Compound & Symmetry & Method & Remark & Result \\
\hline
K2PbSnI2Cl4 & P21/c & r2SCAN+rVV10 & - & conventional cell volume (20 atoms) 688.4 Å³; volume per atom 34.42 Å³ \\
ordered Mg0.25Cd0.5Zn0.25Te & I-4, tetragonal & PET-OMat-S (machine-learned potential) & - & conventional cell volume (16 atoms) 545.1 Å³; volume per atom 34.07 Å³ \\
Rb2BiF7 & C2/c, monoclinic & r2SCAN & - & conventional cell volume 663.6 Å³; number of formula units Z 4; volume per atom 16.59 Å³ \\
W3S2Se4 & P3m1, trigonal & r2SCAN+D3(BJ) & - & conventional cell volume (9 atoms) 182.0 Å³ \\
LiTl2UCl6 & P21/c, monoclinic & r2SCAN+U & - & conventional cell volume (20 atoms) 567.6 Å³ \\
Ti3CoZn2 & P4/mmm, tetragonal & MACE-MPA-0 (machine-learned potential) & - & conventional cell volume (6 atoms) 88.55 Å³ \\
TiCrP & P-62m, hexagonal & optB88-vdW & - & conventional cell volume (Z = 3) 115.4 Å³; volume per atom 12.82 Å³ \\
ScLa2 & I4/mmm & PET-OMat-S (machine-learned potential) & - & conventional cell volume (6 atoms) 198.1 Å³ \\
beta-Nb2N & P-31m & MACE-MPA-0 (machine-learned potential) & - & conventional cell volume 124.4 Å³; number of formula units Z 3; volume per atom 13.82 Å³ \\
RbKAuAs & Ama2 & r2SCAN+rVV10 & - & conventional cell volume (16 atoms) 484.8 Å³ \\
Zr6Sn3N2 & C2/m, monoclinic & MACE-MPA-0 (machine-learned potential) & - & conventional cell volume (Z = 2) 420.9 Å³; volume per atom 19.13 Å³ \\
Sr2NiSeO6 & I4/m & r2SCAN & not the ground state & conventional cell volume (20 atoms) 230.1 Å³ \\
Mo2As2P & Imm2, orthorhombic & PET-MAD-S 1.6 (machine-learned potential) & - & conventional cell volume (Z = 4) 339.0 Å³; volume per atom 16.95 Å³ \\
Ti9O17 & P-1, triclinic & r2SCAN & - & conventional cell volume 546.5 Å³; number of formula units Z 2 \\
cinnabar HgTe & - & PBEsol & - & conventional cell volume 179.6 Å³; number of formula units Z 3 \\
Rb4Mn3Br12 & R-3m, rhombohedral & r2SCAN+U+rVV10 & - & conventional cell volume (hexagonal axes, Z = 3) 1741 Å³ \\
ordered HfGe0.25Sn0.75 & P-43m, cubic & mBEEF & - & conventional cell volume 258.6 Å³; number of atoms in the cell 8 \\
NiAs-type IrSn & - & SG4 & - & conventional cell volume 76.59 Å³; number of atoms in the cell 4 \\
TiPdSi2 & Pmc21, orthorhombic & r2SCAN & - & conventional cell volume (Z = 2) 118.0 Å³; volume per atom 14.75 Å³ \\
ordered Mg0.2Hg0.2Zn0.6Se & R3m, rhombohedral & PBEsol & - & conventional cell volume (hexagonal axes, 30 atoms) 730.0 Å³; volume per atom 24.33 Å³ \\
ordered Hf0.25Zr0.75O2 & C2/m, monoclinic & PBEsol & - & conventional cell volume (24 atoms) 302.7 Å³; volume per atom 12.61 Å³ \\
AgTaO3 & Pm-3m & MACE-MPA-0 (machine-learned potential) & - & conventional cell volume 64.38 Å³; number of atoms in the cell 5 \\
YCuPO & P4/nmm, tetragonal & r2SCAN & - & conventional cell volume 122.2 Å³; number of atoms in the cell 8; volume per atom 15.28 Å³ \\
B2 HfPt & - & MACE-MPA-0 (machine-learned potential) & - & conventional cell volume (Z = 1) 37.05 Å³ \\
Cs6AuO2Cl & P-6m2, hexagonal & r2SCAN & - & conventional cell volume (10 atoms) 370.3 Å³ \\
Fe2As & P4/nmm, tetragonal & SevenNet-l3i5 (machine-learned potential) & - & conventional cell volume (6 atoms) 76.88 Å³; volume per atom 12.81 Å³ \\
MgV2N4 & P-3m1, trigonal & r2SCAN+rVV10 & - & conventional cell volume (7 atoms) 77.00 Å³; volume per atom 11.00 Å³ \\
MnBeGeSiAs4 & I-4 & r2SCAN & - & conventional cell volume 339.9 Å³; number of atoms in the cell 16; volume per atom 21.25 Å³ \\
ScHfPd4Pt2 & P-4m2, tetragonal & PBEsol & - & conventional cell volume 123.5 Å³; number of atoms in the cell 8 \\
K2MoCl6 & P4/mnc, tetragonal & r2SCAN+U+rVV10 & - & conventional cell volume 466.6 Å³; number of formula units Z 2; volume per atom 25.92 Å³ \\
CsC2N3 & Imm2 & r2SCAN+rVV10 & - & conventional cell volume (12 atoms) 270.5 Å³; volume per atom 22.54 Å³ \\
SnSi2N2 & Cmc21, orthorhombic & r2SCAN & - & conventional cell volume (20 atoms) 321.4 Å³ \\